Simulation summary

## ordered Sn0.5Ge0.5N (I-42d), (101) surface
r²SCAN+rVV10 results
remark: perhaps lowered by a distortion
surface energy γ: 0.02 J/m²

## IrHo2 (Pnma), (100) surface
DFT (r2SCAN) results
surface energy γ: 1.22 J/m²

## GaAu2Te3 (Cc), (010) surface, 13.1 Å film
DFT (r2SCAN) results
surface energy γ: 0.30 J/m²

## CuTe2 (Imm2), (121) surface
DFT (PBEsol) results
surface energy γ: 0.12 J/m²

## TaN (I4_1md), (110) surface, 13.3 Å film
PET-MAD-S 1.6 (machine-learned potential) results
surface energy γ: 3.06 J/m²

## B2 AgMg (Pm-3m), (110) surface
DFT (r2SCAN) results
surface energy γ: 0.95 J/m²

## Ga4Ti2Ho (I4/mmm), (101) surface
DFT (r2SCAN) results
surface energy γ: 1.40 J/m²

## NiAu7 (Fm-3m), (110) surface, no spin
DFT (r2SCAN) results
surface energy γ: 1.09 J/m²

## HgCs2SiTe4 (I-42m), (110) surface
r²SCAN+rVV10 results
surface energy γ: 0.25 J/m²

## Tm5S7 (C2/m), (001) surface
r²SCAN+rVV10 results
surface energy γ: 0.73 J/m²

## Al2CuV (P4/mmm), (101) surface
r²SCAN+rVV10 results
surface energy γ: 1.78 J/m²

## TaZrC2 (R-3m), (10-11) surface, top layer a half-occupied layer of Zr, then C
DFT (r2SCAN) results
surface energy γ: 2.91 J/m²

## Bi4TlNa (Cmcm), (150) surface
r²SCAN+rVV10 results
surface energy γ: 0.40 J/m²

## hexagonal antiperovskite Ba3LiN, (11-20) surface, top layer Ba, then LiBaN
r²SCAN+rVV10 results
surface energy γ: 0.35 J/m²

## Bi2Sn2Ca (R-3m), (10-11) surface, 11.6 Å film
PET-OMAD-S (machine-learned potential) results
surface energy γ: 0.78 J/m²

## AlLa5Mg4 (P4/mmm), (110) surface, 10.9 Å film
DFT (PBEsol) results
surface energy γ: 0.88 J/m²